We ran r2SCAN meta-GGA on hexagonal La (P6/mmm) and found that its E above hull is 12 meV atom⁻¹, its E_coh per atom is 3.92 eV/atom, its DOS(E_F) is 1.40 per eV per atom, its γ_bare is 3.30 mJ/(mol K²) and its ρ_calc is 6.19 g/cm3. As measured, La (P63/mmc) has a cohesive energy of 431 kJ/mol (atomisation enthalpy), a Sommerfeld coefficient of 10 mJ/(mol K²) (low temperature) and a density of 6.15 g/cm³ (at STP).
When La3RhSe2 (I4/mmm) is calculated with r²SCAN+rVV10, the E above hull is 50 meV atom⁻¹, the E_coh per atom is 5.71 eV/atom, the DOS(E_F) is 0.67 per eV per atom, the γ_bare is 9.54 mJ/(mol K²) and the ρ_calc is 6.75 g/cm3.
We ran r2SCAN meta-GGA on Zr6PdAl2 (P-62m) and found that its E above hull is 22 meV atom⁻¹, its E_coh per atom is 5.46 eV/atom, its DOS(E_F) is 0.99 per eV per atom, its γ_bare is 20.97 mJ/(mol K²) and its ρ_calc is 6.24 g/cm3.
When MgCoAl4 (Pmma) is calculated with r2SCAN meta-GGA, the E above hull is 23 meV atom⁻¹, the E_coh per atom is 3.70 eV/atom, the DOS(E_F) is 0.24 per eV per atom, the γ_bare is 3.42 mJ/(mol K²) and the ρ_calc is 3.30 g/cm3.
We ran r2SCAN meta-GGA on orthorhombic Mg₂Ir₂Ga (Immm) and found that its E above hull is 36 meV atom⁻¹, its E_coh per atom is 4.59 eV/atom, its DOS(E_F) is 0.33 per eV per atom, its γ_bare is 3.85 mJ/(mol K²), its ρ_calc is 9.90 g/cm3 and its formation energy per atom including spin-orbit coupling is -0.473 eV/atom.
We ran r2SCAN meta-GGA on hexagonal Y₃Pt₂AuIn₃ (P6̄2m) and found that its E above hull is 7 meV atom⁻¹, its E_coh per atom is 4.85 eV/atom, its DOS(E_F) is 0.48 per eV per atom, its γ_bare is 10.26 mJ/(mol K²), its ρ_calc is 10.06 g/cm3 and its formation energy per atom including spin-orbit coupling is -1.037 eV/atom.
When hexagonal ZrCu₂Zn (P6₃/mmc) is calculated with r2SCAN meta-GGA, the E above hull is 12 meV atom⁻¹, the E_coh per atom is 3.97 eV/atom, the DOS(E_F) is 0.52 per eV per atom, the γ_bare is 4.88 mJ/(mol K²) and the ρ_calc is 7.82 g/cm3.
We ran r2SCAN meta-GGA on Hf4Ir2In5 (P2/m) and found that its E above hull is 29 meV atom⁻¹, its E_coh per atom is 5.24 eV/atom, its DOS(E_F) is 0.35 per eV per atom, its γ_bare is 9.1 mJ/(mol K²), its ρ_calc is 12.07 g/cm3 and its formation energy per atom including spin-orbit coupling is -0.548 eV/atom.
When orthorhombic LaRh₂Si (Cmcm) is calculated with r2SCAN meta-GGA, the E above hull is 0.0 meV atom⁻¹, the E_coh per atom is 5.94 eV/atom, the DOS(E_F) is 0.40 per eV per atom, the γ_bare is 3.80 mJ/(mol K²) and the ρ_calc is 8.22 g/cm3.
When orthorhombic BaIn₂GaSn (Imm2) is calculated with r2SCAN meta-GGA, the E above hull is 35 meV atom⁻¹, the E_coh per atom is 3.04 eV/atom, the DOS(E_F) is 0.26 per eV per atom, the γ_bare is 3.10 mJ/(mol K²), the ρ_calc is 6.31 g/cm3 and the formation energy per atom including spin-orbit coupling is -0.457 eV/atom.
When rhombohedral YPuAs₂ (R3̄m) is calculated with r2SCAN meta-GGA, the E above hull is 3 meV atom⁻¹, the E_coh per atom is 4.90 eV/atom, the DOS(E_F) is 0.09 per eV per atom, the γ_bare is 0.84 mJ/(mol K²), the ρ_calc is 7.84 g/cm3 and the formation energy per atom including spin-orbit coupling is -1.616 eV/atom.
When hexagonal Ta₄AlSiC₂ (P6̄m2) is calculated with r2SCAN meta-GGA, the E above hull is 65 meV atom⁻¹, the E_coh per atom is 7.48 eV/atom, the DOS(E_F) is 0.28 per eV per atom, the γ_bare is 5.28 mJ/(mol K²), the ρ_calc is 11.92 g/cm3 and the formation energy per atom including spin-orbit coupling is -0.570 eV/atom.